Computed values

Crystal & Space group & Functional & Remark & Result \\
\hline
monoclinic MnNiLi3O5 & P2/c & r2SCAN+U & - & cell volume V 331.6 Å³; number of atoms in the cell 40; volume per atom 8.290 Å³ \\
cubic AlCrMnW & F-43m & MACE-MPA-0 (machine-learned potential) & - & unit cell volume 211.4 Å³; number of formula units Z 4 \\
monoclinic Al4InSb5 & Cm & r2SCAN meta-GGA & - & unit cell volume 611.3 Å³; number of formula units Z 2; volume per atom 30.57 Å³ \\
tetragonal ordered Ge0.1Si0.9 & I-4m2 & PW91 & - & unit cell volume (20 atoms) 420.9 Å³ \\
tetragonal NiPdP & P4/nmm & r2SCAN meta-GGA & - & volume of the unit cell 76.99 Å³; number of atoms in the cell 6; volume per atom 12.83 Å³ \\
monoclinic TiZrAs2O & C2/m & DFT (PBEsol) & - & unit-cell volume (20 atoms) 351.5 Å³ \\
orthorhombic CoScBa2O5 & Imma & PBE+U & - & volume of the conventional unit cell (36 atoms) 558.0 Å³ \\
trigonal ScAg2CsP2O8 & P-3m1 & DFT-LDA & - & cell volume 182.9 Å³; number of formula units Z 1; volume per atom 13.06 Å³ \\
tetragonal LaSbS & P4/nmm & r2SCAN+rVV10 & - & cell volume V 157.7 Å³; number of atoms in the cell 6; volume per atom 26.28 Å³ \\
LiBe2AlO4 & R3m & r2SCAN meta-GGA & - & unit cell volume (hexagonal axes, 24 atoms) 178.6 Å³ \\
trigonal Al2Fe9Ti7 & P-3m1 & r2SCAN meta-GGA & - & cell volume V 223.6 Å³; number of formula units Z 1; volume per atom 12.42 Å³ \\
tetragonal ordered Cd0.5Zn0.5Te & P-4m2 & HSE06 hybrid DFT & - & conventional cell volume (4 atoms) 128.1 Å³ \\
orthorhombic Cd2CaCl6 & Pnnm & r2SCAN meta-GGA & - & unit cell volume (18 atoms) 466.6 Å³ \\
tetragonal FeSe (iron(II) selenide) & P4/nmm & r2SCAN+rVV10 & doubtful & volume of the conventional unit cell 72.60 Å³; number of formula units Z 2 \\
Na5Co3H12 & Im-3m & DFT (PBE) & - & unit cell volume 346.4 Å³; number of atoms in the cell 40 \\
rhombohedral Ga7P2Bi2Sb3 & R3m & DFT (PBEsol) & - & volume of the unit cell (hexagonal axes) 1129 Å³; number of atoms in the cell 42; volume per atom 26.87 Å³ \\